C2 Cs1 O6 Sm1 [C2/c], oxygen-site vacancy, site 8f at 0.24 0.47 0.37 by r2SCAN with HSE06 band edges (remark: further charges may be stable) => unpaired electrons (charge +2) 0.00, unpaired electrons (charge 0) 0.00, unpaired electrons (charge -1) 1
Ruddlesden–Popper Ba3Zr2O7, barium-site vacancy, site 4e at 0 0 0.19 by r2SCAN with HSE06 band edges => unpaired electrons (charge +3) 1, unpaired electrons (charge +2) 0.00, unpaired electrons (charge -1) 1, unpaired electrons (charge -2) 0.00
Cd1 Cu2 Ge1 S2 Se2 [Fmm2], nickel on the copper site by r2SCAN with HSE06 band edges => unpaired electrons (charge +1) 2, unpaired electrons (charge 0) 1
SrS2 [I4/mcm], Br on S's site by r2SCAN with HSE06 band edges => unpaired electrons (charge +1) 0.00, unpaired electrons (charge 0) 1, unpaired electrons (charge -1) 0.00